{"formula": "HfRa2O4", "sg": "I4/mmm, #139", "xc": "r²SCAN", "unit cell volume (Z = 2) [Å³]": 247.2}